compound	space group	method	r2SCAN-calculated energy of zero-point motion [meV/atom]	r²SCAN maximum phonon frequency ω_max [1/cm]	lowest cell-doubling phonon frequency (r2SCAN, negative if imaginary) [1/cm]	band-edge frequency ratio f_upper/f_lower of the first phononic bandgap calculated with r2SCAN (1 if no gap exists)	CV per unit volume at 298 K (r²SCAN, harmonic) [MJ/(m³·K)]
CoCu2O3	Pmmn	harmonic phonons (r2SCAN, with PBEsol+U's Born charges)	55.7	582	39	1	3.386